With HSE06, we obtain for the point defect Sb<sub>P</sub> (site 5 of 6) in TaNb<sub>3</sub>AsP<sub>3</sub> in Cm, no. 8 (1/12 substitution) a density of states within about 0.4 eV of the Fermi level of 0.156 states/eV per atom. With optPBE-vdW, we obtain for Re<sub>2</sub>CoSn<sub>3</sub> in Cmmm, no. 65 a density of states within about 0.4 eV of the Fermi level of 0.987 states/eV per atom. With rVV10, we obtain for Mo<sub>3</sub>VS<sub>4</sub>Te<sub>4</sub> in Pm, no. 6 a density of states within about 0.4 eV of the Fermi level of 0.390 states/eV per atom. With PBEsol, we obtain for the point defect P<sub>Ge</sub> (site 2 of 6) in Ge<sub>6</sub>Si<sub>5</sub>C in Pm, no. 6 (1/12 substitution) a density of states within about 0.4 eV of the Fermi level of 0.138 states/eV per atom. Calculations on Se substituting for S (site 2 of 3) in HfSnS3Te in P3m1 (1 in 12) with rev-vdW-DF2 (remark: doubtful) yield a density of states within about 0.4 eV of the Fermi level of 0.269 states/eV per atom. With r2SCAN, we obtain for ZrTiPd2Si2 in I-4 a density of states within about 0.4 eV of the Fermi level of 0.712 states/eV per atom and an energy relative to the P-4m2 order with 100% unlike pairs of 506.4 meV/atom. Calculations on VNbTaO<sub>6</sub> in P4<sub>2</sub>nm, no. 102 (alternating spin-up and spin-down (001) planes) with optPBE-vdW yield a density of states within about 0.4 eV of the Fermi level of 0.365 states/eV per atom and a largest spin moment on one atom of 2.198 μB. Calculations on Re<sub>2</sub>Ti<sub>2</sub>S<sub>3</sub>Te<sub>5</sub> in P3m1, no. 156 with HSE12s+SOC yield a density of states within about 0.4 eV of the Fermi level of 0.394 states/eV per atom. Calculations on Ru<sub>2</sub>In<sub>3</sub>Pb in Pmmm, no. 47 with HSE03+SOC yield a density of states within about 0.4 eV of the Fermi level of 0.466 states/eV per atom. Calculations on La4NiPt3Zn2 in Cm with AM05 yield a density of states within about 0.4 eV of the Fermi level of 0.717 states/eV per atom. With r2SCAN, we obtain for the point defect Hf<sub>Ta</sub> (site 1 of 2) in Ta<sub>3</sub>Mo<sub>13</sub> in Amm2, no. 38 (1/6 substitution) a density of states within about 0.4 eV of the Fermi level of 0.494 states/eV per atom. With LDA, we obtain for a vanadium-for-molybdenum substitution (14-fold site) in Mo<sub>4</sub>Co<sub>3</sub> in P6/mmm, no. 191 (6.25% V doping) a density of states within about 0.4 eV of the Fermi level of 1.050 states/eV per atom. With HSE12s, we obtain for the point defect Ti<sub>Ta</sub> (next to 5 Si, 2 Ta and 8 V) in Ta<sub>3</sub>NbV<sub>6</sub>Si<sub>6</sub> in Amm2, no. 38 (1/6 substitution) a density of states within about 0.4 eV of the Fermi level of 0.420 states/eV per atom. With r2SCAN, we obtain for the point defect Y<sub>Zr</sub> (site 1 of 2) in Hf<sub>4</sub>Zr<sub>3</sub>Ti in Pmn2<sub>1</sub>, no. 31 (1/12 substitution) a density of states within about 0.4 eV of the Fermi level of 0.941 states/eV per atom. Calculations on the point defect Pt<sub>Si</sub> in β-zirconium monosilicide in Cmcm, no. 63 (1/12 substitution) with HISS yield a density of states within about 0.4 eV of the Fermi level of 0.334 states/eV per atom. With r²SCAN-L, we obtain for the point defect Vac<sub>Al</sub><sup>×</sup> (6-fold site) in Sc<sub>3</sub>Cu<sub>2</sub>Al<sub>7</sub> in C2/m, no. 12 (simulation box of 36 atoms) a density of states within about 0.4 eV of the Fermi level of 0.475 states/eV per atom. With r2SCAN, we obtain for the point defect Pt<sub>Rh</sub> (11-fold site) in SrRh<sub>6</sub>Sb<sub>3</sub>As in P-6m2, no. 187 (1/18 substitution) a density of states within about 0.4 eV of the Fermi level of 0.452 states/eV per atom. With HISS, we obtain for LaPbO in P4/nmm (remark: doubtful) a density of states within about 0.4 eV of the Fermi level of 0.194 states/eV per atom. Calculations on Ti5Co6Cu in Immm with PBEsol yield a density of states within about 0.4 eV of the Fermi level of 0.917 states/eV per atom, a shear modulus (Hill average) of 51.43 GPa, a Young's modulus (Hill average) of 142.1 GPa, a Poisson's ratio (Hill average) of 0.382, a longitudinal speed of sound in a polycrystal of 6.015 km/s and a transverse speed of sound in a polycrystal of 2.630 km/s. Calculations on Ti<sub>2</sub>W<sub>5</sub> in Fmmm, no. 69 with vdW-DF-C09 yield a density of states within about 0.4 eV of the Fermi level of 0.847 states/eV per atom. With optB86b-vdW, we obtain for Hf<sub>2</sub>ZrTa<sub>3</sub>Mn<sub>6</sub> in Cmmm, no. 65 a density of states within about 0.4 eV of the Fermi level of 0.894 states/eV per atom, a spin polarisation near the Fermi level of -16.81 % and a largest spin moment on one atom of 0.264 μB. With PBEsol, we obtain for Ti<sub>3</sub>Se in Pm-3n, no. 223 a density of states within about 0.4 eV of the Fermi level of 1.293 states/eV per atom. Calculations on Pd substituting for Au (7-fold site) in Au3Sn2Sb2 in C2/m (1 in 12) with LDA yield a density of states within about 0.4 eV of the Fermi level of 0.431 states/eV per atom. With r2SCAN, we obtain for Hf<sub>3</sub>NiSi<sub>3</sub> in C2/m, no. 12 a density of states within about 0.4 eV of the Fermi level of 0.410 states/eV per atom.